DFT results

With HSE06, we obtain for Nb on Mo's site in ZrMo2O8 in C2/m a (3+/2+) level relative to the valence band maximum of 0.65 eV and a (3+/2+) level's depth below the conduction band minimum of 3.78 eV.